Simulation summary

V₂AgPd₅ (I4/mmm, #139); vdW-DF2 (remark: not the ground state); total magnetic moment per formula unit 3.77 μB
Li4Mn3FeAs4O16 (Pm); HSE06 (remark: not the ground state); net magnetic moment 19.00 μB/formula unit
BaGeN₂ (Cmce, #64); r2SCAN; net magnetic moment 0.00 μB/formula unit
Cu₂Ga₂GeSiS₈ (P1, #1); HSE06; magnetic moment per formula unit 0.00 μB
YMg₄Pd₁₅ (P4/mmm, #123); r2SCAN; total spin moment 0.00 μB/formula unit
SrNi₃Pb₄O₁₂ (R3, #146); PBE+U (remark: another spin order may be lower); magnetic moment per formula unit 5.96 μB
Ti₂SiS₅ (P1̄, #2); r2SCAN+rVV10 (remark: the magnetic order is undecided); magnetic moment per formula unit 1.00 μB
RuCo₂Pt₄Ni (P2/m, #10); PBEsol (remark: another spin order may be lower); total spin moment per formula unit 5.69 μB